DFT results

1. CsLiBr2 (space group Immm): PBEsol unit-cell volume 528.3 Å³, number of formula units Z 4, volume per atom 33.02 Å³
2. AgIn3Sb2Te2 (space group P-4m2): r2SCAN+rVV10 unit-cell volume 273.1 Å³, number of atoms in the cell 8
3. alpha-silver antimony disulfide (space group C2/c): r2SCAN+rVV10 unit-cell volume 743.4 Å³, number of atoms in the cell 32
4. Zr4SnSe10 (space group C2/m): GFN1-xTB (tight binding) (remark: doubtful: it relaxed to a cell whose proportions differ from the given one's by over 8%) unit-cell volume (Z = 2) 700.6 Å³
5. Au7AgCuSn3 (space group Imm2): HSE06 unit-cell volume 444.4 Å³, number of atoms in the cell 24
6. rock-salt lutetium monobismuthide: PBE unit-cell volume 240.4 Å³, number of formula units Z 4
7. Mn2FeS3 (space group P63/mcm): r2SCAN unit-cell volume 195.7 Å³, number of atoms in the cell 12
8. AgAu2CuIn2 (space group P3m1): PBEsol unit-cell volume (6 atoms) 105.2 Å³